Simulation summary

## tetragonal In2AsP (space group P-4m2)
PBEsol results
unit cell volume: 107.0 Å³
number of formula units Z: 1
volume per atom: 26.74 Å³

## monoclinic Sc3Te2Se (space group C2/m)
r2SCAN results
unit cell volume (Z = 4): 570.0 Å³
volume per atom: 23.75 Å³

## tetragonal Hf2MoPd (space group P4/mmm)
r2SCAN+SOC results
unit cell volume (4 atoms): 72.13 Å³
volume per atom: 18.03 Å³

## rhombohedral NaLuO2 (space group R-3m)
HSE06 results
unit cell volume (hexagonal axes, Z = 3): 158.7 Å³
volume per atom: 13.22 Å³

## rhombohedral LuAl3O6 (space group R3)
SevenNet-0 (machine-learned potential) results
unit cell volume (hexagonal axes): 292.2 Å³
number of formula units Z: 3

## H5AsCl2 (space group Imm2)
LDA results
unit cell volume (16 atoms): 278.1 Å³
volume per atom: 17.38 Å³

## cubic KRbWCl6 (space group F-43m)
r2SCAN results
unit cell volume (36 atoms): 959.9 Å³

## CoSc2O (space group R-3m)
r2SCAN results
unit cell volume (hexagonal axes): 162.6 Å³
number of formula units Z: 3

## orthorhombic YTa3N6 (space group Pmc2_1)
r2SCAN results
unit cell volume (Z = 2): 213.6 Å³

## monoclinic InGa2BP4 (space group Pm)
PET-OMAD-S (machine-learned potential) results
unit cell volume (8 atoms): 151.5 Å³

## hexagonal NaSrBi (space group P-62m)
r2SCAN results
unit cell volume (9 atoms): 302.0 Å³

## tetragonal BaAl2GaSi (space group I4mm)
r2SCAN results
unit cell volume: 219.7 Å³
number of formula units Z: 2

## trigonal CuIF6 (space group P3m1)
PBEsol results
unit cell volume: 428.1 Å³
number of atoms in the cell: 24

## MgTaPd6 (space group P4/mmm)
r2SCAN results
unit cell volume: 121.5 Å³
number of formula units Z: 1

## wurtzite CdS
BLYP results
unit cell volume (Z = 2): 110.1 Å³

## orthorhombic HfCu6Ga2Al2Ge2 (space group Immm)
PBEsol results
unit cell volume (Z = 2): 360.9 Å³

## orthorhombic FeSb2 (space group Pnnm)
LDA results
unit cell volume: 113.7 Å³
number of formula units Z: 2

## rhombohedral SrMg2Zn2Si2 (space group R-3m)
r2SCAN results
unit cell volume (hexagonal axes, Z = 3): 418.7 Å³

## orthorhombic Sb2Se3 (space group Pnma)
BLYP results
remark: it relaxed far from the starting structure
unit cell volume (Z = 4): 943.6 Å³
volume per atom: 47.18 Å³

## orthorhombic HfVRe (space group Imma)
PET-OMAD-S (machine-learned potential) results
unit cell volume (12 atoms): 195.6 Å³

## PdCoGeSi (space group Pm)
r2SCAN results
unit cell volume: 109.7 Å³
number of formula units Z: 2
volume per atom: 13.72 Å³

## rhombohedral RhBO3 (space group R-3c)
r2SCAN+rVV10 results
unit cell volume (hexagonal axes, 30 atoms): 267.9 Å³
volume per atom: 8.930 Å³

## Hf2ZrTiO8 (space group Pmm2)
PBEsol results
unit cell volume (12 atoms): 128.2 Å³
volume per atom: 10.68 Å³

## Sc3ZrFe8 (space group R3m)
r2SCAN results
unit cell volume (hexagonal axes, Z = 3): 526.7 Å³